DFT results

crystal & space group & method & V/N [Å3/atom] \\
\hline
Fr$_2$LiF$_3$ & C2/m, monoclinic & r2SCAN & 22 \\